Computed values

SOGGA run on PtAg3 (Pm-3m) finished: unit cell volume = 63.53 Å³, number of formula units Z = 1, volume per atom = 15.88 Å³
PET-MAD-S 1.6 (machine-learned potential) run on CsClF6 (R-3) finished: cell volume (hexagonal axes, Z = 3) = 405.2 Å³